DFT results

Q: What does AMSET without the carriers' screening of phonons (r2SCAN's bands fitted to HSE06's, with spin-orbit coupling) give for MgSb2Te4 (space group R-3m, rhombohedral)?
A: The relative contribution of polar optical phonons to electron scattering in the pure crystal at 300 K is 97 %, the ratio of the maximum n-type power factor along the best axis to the worst-axis power factor at the same carrier concentration (AMSET, 300 K) is 1.8, the (S²σ)_max along the best-performing axis (n-type, T = 300 K, AMSET) is 60.8 μW/(cm K²), the electrical conductivity at an electron concentration of 10¹⁹ cm⁻³ and 300 K (AMSET) is 419 S/cm and the AMSET-calculated mobility at 300 K for an electron concentration of 10¹⁹ cm⁻³ is 262 cm²/(V s).